DFT results

Cu2MgO12Si4 (#2); r2SCAN shifted to the HSE06 gap; direct absorption onset at α = 1 μm⁻¹: 2.78 eV; calculated offset of the absorption onset above the band gap: 0.16 eV; direct absorption onset at α = 10 μm⁻¹: 3.01 eV; direct absorption coefficient at 589 nm: 0.00 per μm; ideal solar cell efficiency for a 0.5 μm thick absorber with direct absorption only: 7.0 %
FrK3S2 (Pmc21); r2SCAN+rVV10; ΔE_hull: 20 meV atom⁻¹; calculated density: 3.42 g/cm^3; spin-orbit-corrected formation energy per atom: -1.248 eV per atom
Mn2Al4Si5O18 (Cccm); r2SCAN+U; stiffness matrix element C11: 217 GPa; stiffness matrix element C12: 113 GPa; stiffness matrix element C13: 101 GPa; stiffness matrix element C22: 225 GPa; stiffness matrix element C23: 94.6 GPa; stiffness matrix element C33: 170 GPa
AlIn8 (#139); r²SCAN; net magnetic moment μ: 0.00 μB/atom
Ge4NbTi2Zr3 (#38), (100) plane strained biaxially by -1.6%; r²SCAN; maximum first-shell bond length around niobium: 2.789 Å; strain component in the direction normal to (100): 1.475 %
YbB4 (P4/mbm); r²SCAN; volume: 10.1 Å³ per atom
HfN4Sc2Y (#10); r²SCAN; 4d-projected local density of states at the Fermi level per eV per yttrium atom: 0.17; 3d-projected local density of states at the Fermi level per eV per scandium atom: 0.24; 5d-projected local density of states at the Fermi level per eV per hafnium atom: 0.28; 2p-projected local density of states at the Fermi level per eV per nitrogen atom: 0.051
Zr3In2Zn (P4/mmm); HSE06; density of electronic states g(E) within roughly 0.2 eV on either side of the Fermi level: 0.531 states/eV per atom
Ag2Cl6Pb (#15); r2SCAN+rVV10; calculated Eg^SOC: 0.00 eV
Ba2IN2 (#15), lattice parameters set to Ba2N2Br values; PBEsol; density of electronic states g(E) within roughly 0.2 eV on either side of the Fermi level: 0.428 states/eV per atom
Nb2W8Mo (C2/m); r²SCAN; bulk modulus B0: 286 GPa
Ag5Sc (#123), Li_Ag center (next to 9 Ag and 1 Sc), substituted fraction x = 1/20; HSE06; density of electronic states g(E) within roughly 0.4 eV on either side of the Fermi level: 0.346 states/eV per atom